DFT results

Ca3Ir4Al7 in C2/m by r2SCAN => width of hyperbolic range 0.00 eV, mean interband ε2 from 800 to 2500 nm 43
tetragonal SrSc4Au5 in P4/mmm by r2SCAN => width of hyperbolic range 0.00 eV, mean interband ε2 from 800 to 2500 nm 29
CaYPt2In4 in Amm2 by r2SCAN => width of hyperbolic range 0.00 eV, mean interband ε2 from 800 to 2500 nm 28
monoclinic LaIrAuSn2 in P2_1/m by r2SCAN => width of hyperbolic range 0.00 eV, mean interband ε2 from 800 to 2500 nm 28
tetragonal Ti8CuAg3 in P4/mmm by r2SCAN => width of hyperbolic range 0.00 eV, mean interband ε2 from 800 to 2500 nm 36
rhombohedral BaPdPtGa in R3m by r2SCAN => width of hyperbolic range 0.00 eV, mean interband ε2 from 800 to 2500 nm 33
tetragonal Sr2Ge2Sb in P4/mbm by r2SCAN+rVV10 => width of hyperbolic range 0.03 eV, mean interband ε2 from 800 to 2500 nm 23
monoclinic Sr3Ni2Ga3 in C2/m by r2SCAN => width of hyperbolic range 0.00 eV, mean interband ε2 from 800 to 2500 nm 32
monoclinic Ca2Au8Sn in C2/m by r2SCAN => width of hyperbolic range 0.00 eV, mean interband ε2 from 800 to 2500 nm 37
monoclinic Pd4Pt3Cu2 in C2/m by r2SCAN => width of hyperbolic range 0.00 eV, mean interband ε2 from 800 to 2500 nm 59
Ba2AuAl in R3m by r2SCAN+rVV10 => width of hyperbolic range 0.00 eV, mean interband ε2 from 800 to 2500 nm 30
Y6In5Al in Cmmm by r2SCAN => width of hyperbolic range 0.00 eV, mean interband ε2 from 800 to 2500 nm 29
Hf2TaCo2 in Immm by r2SCAN => width of hyperbolic range 0.00 eV, mean interband ε2 from 800 to 2500 nm 45
tetragonal ZrNi15Si4 in P4/mmm by r2SCAN => width of hyperbolic range 0.00 eV, mean interband ε2 from 800 to 2500 nm 52
BaPd2In3 in Cmcm by r2SCAN => width of hyperbolic range 0.00 eV, mean interband ε2 from 800 to 2500 nm 32
Nb6Mo5Pd in Immm by r2SCAN => width of hyperbolic range 0.00 eV, mean interband ε2 from 800 to 2500 nm 71
orthorhombic NbVNi in Imma by r2SCAN => width of hyperbolic range 0.00 eV, mean interband ε2 from 800 to 2500 nm 58
hexagonal Fe2Ga in P-62m by r2SCAN => width of hyperbolic range 0.00 eV, mean interband ε2 from 800 to 2500 nm 30
tetragonal ScZr2Ir3 in P4/mmm by r2SCAN => width of hyperbolic range 0.00 eV, mean interband ε2 from 800 to 2500 nm 24
BaAgZnIn2 in Imm2 by r2SCAN => width of hyperbolic range 0.00 eV, mean interband ε2 from 800 to 2500 nm 30
orthorhombic AuZr6N4 in Cmcm by r2SCAN => width of hyperbolic range 0.00 eV, mean interband ε2 from 800 to 2500 nm 41
tetragonal CaAu2Al2 in P4/nmm by r2SCAN => width of hyperbolic range 0.00 eV, mean interband ε2 from 800 to 2500 nm 48
orthorhombic NiCu4Zn3 in Immm by r2SCAN => width of hyperbolic range 0.00 eV, mean interband ε2 from 800 to 2500 nm 31
trigonal Rb3Ag2MgBr9 in P-3m1 by r2SCAN+rVV10 => width of hyperbolic range 0.00 eV, mean interband ε2 from 800 to 2500 nm 8.5